## MnRhSnO6 in P42nm, #102
r2SCAN+U results
nearest neighbours (Mn–O): 1.89 Å
nearest neighbours (Rh–O): 1.95 Å
nearest neighbours (Sn–O): 2.03 Å

## Sc4Pt2Au in R-3m, #166
r2SCAN results
nearest neighbours (Sc–Pt): 2.73 Å
nearest neighbours (Sc–Au): 2.88 Å

## BaSrInSn in Amm2, #38
r2SCAN results
nearest neighbours (In–Sn): 2.98 Å
nearest neighbours (Sr–Sn): 3.55 Å
nearest neighbours (Ba–In): 3.60 Å

## Pt8In in I4/mmm, #139
r2SCAN results
nearest neighbours (Pt–Pt): 2.80 Å
nearest neighbours (Pt–In): 2.81 Å

## LaCoS3 in Pnma, #62
r2SCAN results
nearest neighbours (Co–S): 2.23 Å
nearest neighbours (La–S): 2.93 Å

## Mo2C in R-3m, #166
r2SCAN results
nearest neighbours (Mo–C): 2.11 Å

## Mg2In6Ga in C2/m, #12
r2SCAN results
nearest neighbours (Mg–Ga): 3.09 Å
nearest neighbours (In–In): 3.12 Å

## Ag3SnBr2F6 in C2/m, #12
r2SCAN results
nearest neighbours (Sn–F): 1.97 Å
nearest neighbours (Ag–F): 2.44 Å
nearest neighbours (Ag–Br): 2.58 Å